First-principles data

orthorhombic CaMnO3 by HSE → conventional cell volume (Z = 4) 203.6 Å³
InAl3P2SbAs (Amm2, No. 38) by HISS+SOC → conventional cell volume 384.9 Å³, number of atoms in the cell 16
Mg4Au4Al3Ga (P-43m, No. 215) by GGA-PBEsol → conventional cell volume (12 atoms) 235.9 Å³
AgAl (P4/mmm, No. 123) by EAM (force field) → conventional cell volume (Z = 4) 133.8 Å³
Hf2Ir (Pnma) by r²SCAN → conventional cell volume (12 atoms) 238.9 Å³, volume per atom 19.91 Å³
Cr3GeN (P-42_1m, No. 113) by r²SCAN → conventional cell volume (10 atoms) 125.7 Å³
SiH2ClI (Pna21) by r²SCAN+rVV10 → conventional cell volume 939.2 Å³, number of formula units Z 8, volume per atom 23.48 Å³
BAl2N3 (P6_3mc, No. 186) by r²SCAN → conventional cell volume (12 atoms) 107.7 Å³
Cr4B6O15 (P1) by PBE+U → conventional cell volume 280.2 Å³, number of formula units Z 1
B1 AlN by MEAM (force field) → conventional cell volume 68.48 Å³, number of formula units Z 4
Sc2TiN3 (I4/mmm) by r²SCAN+D3(BJ) → conventional cell volume 126.4 Å³, number of atoms in the cell 12
Li2Ca3MgSi2N6 (C2/m, No. 12) by r²SCAN → conventional cell volume 669.2 Å³, number of formula units Z 4
Au2WS4 (I-42m) by rVV10 → conventional cell volume 338.1 Å³, number of atoms in the cell 14
RuSi2 (Fm-3m, No. 225) by r²SCAN → conventional cell volume 178.9 Å³, number of atoms in the cell 12
Li2TaNbO6 (R3, No. 146) by GGA-PBEsol → conventional cell volume (hexagonal axes) 331.7 Å³, number of formula units Z 3
Zr3Zn3Al (Imm2, No. 44) by r²SCAN → conventional cell volume (Z = 2) 255.9 Å³, volume per atom 18.28 Å³
Pb2ZrTiO6 (P4/mmm, No. 123) by PET-OMat-S (machine-learned potential) → conventional cell volume (10 atoms) 135.8 Å³
AuIn (P6_3/mmc, No. 194) by LAK → conventional cell volume (4 atoms) 98.76 Å³
Na2PdH2 (I4/mmm, No. 139) by GGA-PBEsol → conventional cell volume 139.6 Å³, number of formula units Z 2, volume per atom 13.96 Å³
NaMg2(SO3)2(OH)·H2O (P-1, No. 2) by r²SCAN+rVV10 → conventional cell volume 346.6 Å³, number of formula units Z 2, volume per atom 10.83 Å³
Ni4CuIn (F-43m, No. 216) by r²SCAN → conventional cell volume 297.8 Å³, number of formula units Z 4
AgPS (Pnma, No. 62) by HSE → conventional cell volume (12 atoms) 252.1 Å³, volume per atom 21.01 Å³
WRe2C (Pnma, No. 62) by r²SCAN → conventional cell volume 200.0 Å³, number of formula units Z 4, volume per atom 12.50 Å³
Si3NbC4 (Cmmm, No. 65) by GGA-PBE → conventional cell volume 149.1 Å³, number of atoms in the cell 16